Calculated properties

Ge4NiRuY2 (Amm2, orthorhombic) by SevenNet-0 (machine-learned potential) → cell volume 299.1 Å³, number of atoms in the cell 16
AlGa3N4 (P1, triclinic) by DFT (r2SCAN) → cell volume 89.37 Å³, number of formula units Z 1, volume per atom 11.17 Å³
cubic Laves phase Al2Yb by revPBE+D3 → cell volume (24 atoms) 461.0 Å³
AsCaFRu (P4/nmm, tetragonal) by DFT (r2SCAN) → cell volume 133.2 Å³, number of atoms in the cell 8
CuGePm (P-6m2, hexagonal) by DFT (r2SCAN) → cell volume (Z = 1) 61.68 Å³
Se4V2Zn (C2/m, monoclinic) by DFT (PBEsol) → cell volume (14 atoms) 248.8 Å³
Na2O7Ti3 (P21/m, monoclinic) by DFT (r2SCAN) → cell volume (Z = 2) 289.4 Å³
AgCuIn2 (P-6m2, hexagonal) by DFT (r2SCAN) → cell volume 76.78 Å³, number of atoms in the cell 4
Ag3KS4Ti (P-43m, cubic) by r2SCAN+rVV10 → cell volume 229.2 Å³, number of atoms in the cell 9
Sc6CoZn5 (Immm) by PET-OMat-S (machine-learned potential) → cell volume (Z = 2) 435.8 Å³
Br3Li2Tl (P-4m2, tetragonal) by r2SCAN+rVV10 → cell volume (Z = 1) 159.5 Å³
Cl6Cu2Ti (R3, rhombohedral) by r2SCAN+D3(BJ) → cell volume (hexagonal axes, 27 atoms) 578.5 Å³, volume per atom 21.42 Å³